Simulation summary

Q: What does HSE06 give for LaGaTeSe (Pm, #6)?
A: The density ρ is 6.349 g/cc, the mean nearest-neighbour distance is 2.778 Å, the a-axis length is 4.325 Å, the unit cell dimension b is 13.18 Å, the lattice parameter c is 6.085 Å and the angle β between the conventional lattice vectors a and c is 110.1 degrees.

Task: estimate the PBEsol result for TaNi6Si (P4/mmm, #123).
Answer: density ρ 10.44 g/cc, mean nearest-neighbour distance 2.471 Å, a-axis length 3.567 Å, lattice parameter c 7.013 Å and mean Ta-site bond distance (CN = 12) 2.540 Å